Task: estimate the PET-OMat-S (machine-learned potential) result for rock-salt ScN (Fm$\bar{3}$m).
Answer: unit cell volume (Z = 4) 92.23 Å³

Task: estimate the DFT (r2SCAN) result for UPt$_3$B (uranium platinum boride) (P4mm).
Answer: unit cell volume (Z = 1) 80.65 Å³

Q: What does rev-vdW-DF2 give for orthorhombic Sb$_2$Se$_3$?
A: The unit cell volume (Z = 4) is 547.6 Å³.

Task: estimate the DFT (PBEsol) result for InSc2N3 (P3m1).
Answer: unit cell volume 87.80 Å³, number of atoms in the cell 6 and volume per atom 14.63 Å³

Task: estimate the DFT (r2SCAN) result for Th$_2$VS$_5$ (thorium vanadium sulfide) (C2/c).
Answer: unit cell volume 694.4 Å³ and number of formula units Z 4

Q: What does DFT (r2SCAN) give for WNiB2 (Pmma)?
A: The unit cell volume (8 atoms) is 74.40 Å³.

Q: What does DFT (r2SCAN) give for Li$_2$PdH$_4$ (lithium palladium hydride) (P4$_2$/mnm)?
A: The unit cell volume (14 atoms) is 131.5 Å³ and the volume per atom is 9.390 Å³.

Q: What does r2SCAN+rVV10 give for C$_{16}$H$_{15}$N$_2$O$_3$P (P$\bar{1}$)?
A: The unit cell volume (Z = 2) is 700.8 Å³.